Simulation summary

CaC2O4N4H6 in P2_1/c, monoclinic; r²SCAN+rVV10; minimum nitrogen–hydrogen bond distance d_min 1.02 Å; minimum carbon–oxygen bond distance d_min 1.26 Å; minimum calcium–oxygen bond distance d_min 2.24 Å
NbPSi in P4/nmm, tetragonal, [001]–[110] shear strain: +4.5%; DFT-PBEsol; calculated energy band gap 0.00 eV
Sn4Sb2P in R-3m; r²SCAN+rVV10; cell volume per atom 27.0 Å^3/atom
radium hafnium sulfide Ra2HfS4 in I4/mmm, tetragonal; r²SCAN+rVV10; electron effective mass in the ab plane 0.20 m_0
zirconium vanadium nickel arsenide Zr2VNi4As4 in Pm, monoclinic; DFT-r2SCAN; K_0 139 GPa
Ti2RuCu in P4/mmm; DFT-r2SCAN; imaginary dielectric function ε_2 (interband only) at 3 eV 21; imaginary dielectric function ε_2 (interband only) at 5 eV 14
intermetallic Hf2ZrNi in Pnma, orthorhombic; DFT-PBEsol; cell volume per atom 19.0 Å^3/atom
amorphous Sc0.8Ta0.2O1.7 on InSb; r²SCAN with hybrid band edges (remark: a learned potential made the glass; this method failed its lab check); electron barrier height 3.161 eV; hole barrier height 2.598 eV
Sc6GeSb2Se3 in C2/m; DFT-r2SCAN; average interband dielectric loss factor ε″ over the 800–2500 nm band 6.4
potassium hexabromoosmate in Fm-3m, cubic; DFT-r2SCAN; calculated energy band gap 0.00 eV
intermetallic LaGa2 in P6/mmm, hexagonal; DFT-r2SCAN; absolute value of the nuclear quadrupole coupling constant of gallium 0.867 MHz; highest-frequency Ga NQR line 0.434 MHz
Li2CeSnBr8 in P-1; r²SCAN+rVV10; bromine 4p occupation number per atom 5.4; barycentre of the filled part of the Br 4p band referenced to the valence band edge E_v -2.18 eV
La2MgSe6Si in R-3, rhombohedral; PBEsol+D3; m_e* 0.67 m_0
strontium phosphide SrP2 in P2_1/m, monoclinic; DFT-r2SCAN; Re ε_r at 633 nm wavelength 3.8; imaginary part of the relative permittivity at 633 nm 4.9
intermetallic Pd2PtAu3 in P-1, triclinic; DFT-r2SCAN; plasma energy ħω_p 4.43 eV; root-mean-square Fermi velocity 4.69 ×10⁵ m/s; ρ_0 × λ 13.9 ×10⁻¹⁶ Ω m²; plasma frequency along the direction where it is lowest 3.73 eV; Drude plasma energy (maximum over directions) 5.05 eV; ρ × λ (best axis) 11.6 ×10⁻¹⁶ Ω m²
calcium silver oxide CaAg2O4 in Pbcm, orthorhombic; DFT-r2SCAN; mean net atomic charge of Ag from Bader analysis 1.17 e; mean net atomic charge of Ca from Bader analysis 1.62 e; mean net atomic charge of O from Bader analysis -0.99 e
francium lithium iodide FrLi2I3 in P-4m2, tetragonal; r²SCAN+rVV10; heat of formation -1.48 eV/atom
RhSSbTe2 in Pnma, orthorhombic; vdW-DF3-opt2; magnetic moment 0.00 Bohr magnetons per atom
BiGa2S4 in P4/nnc, S vacancy, in the growth that favours it most; r²SCAN with HSE06 band edges; defect formation energy at the valence band maximum (q = +2) -0.84 eV; defect formation energy at the valence band maximum (q = +1) 0.72 eV; defect formation energy at the valence band maximum (q = 0) 1.83 eV; defect formation energy at the valence band maximum (q = -1) 4.11 eV; defect formation energy at the valence band maximum (q = -2) 6.36 eV
Nd(IO3)3 in P21/c; DFT-r2SCAN; m_e* 2.80 m_0
Rb2BiCo3F12 in C2/m; r²SCAN+U; energy separation between the spin-up and spin-down valence band maxima 0.42 eV; conduction band edge splitting ΔE_c between spin channels 2.64 eV
MgBe2S3 in Cc, temperature: 300, mass of: S, mass: 79.0; Boltzmann equation in r²SCAN, with S's mass set to 79; relative coherence contribution to the lattice thermal conductivity at 300 K (BTE, r2SCAN, one element's mass changed) 0.93 %; four-phonon contribution to the total scattering rate of heat-carrying phonons at 300 K with one element's mass modified (BTE, r2SCAN) 6.0 %; Λ_50 at 300 K (phonon BTE, r2SCAN, mass of one element changed) 140.3 nm; lattice thermal conductivity along the a axis at 300 K from the Boltzmann transport equation in r2SCAN with the atomic mass of one element changed 23.61 W m-1 K-1; r2SCAN lattice thermal conductivity κ_lat in the b direction at 300 K from the Boltzmann transport equation with one element's mass altered 22.82 W m-1 K-1; c-axis lattice thermal conductivity at 300 K from the Boltzmann transport equation in r2SCAN with the atomic mass of one element altered 23.87 W m-1 K-1
strontium yttrium fluoride SrY2F8 in C2/m, monoclinic; DFT-r2SCAN; heat of formation -4.42 eV/atom
Fe3O6Sr2Te in I-42m, tetragonal; DFT-r2SCAN; theoretical density 3.85 g/cm3; E_hull (compound itself excluded from the hull) 30 meV/atom; cohesive energy of the solid 5.10 eV/atom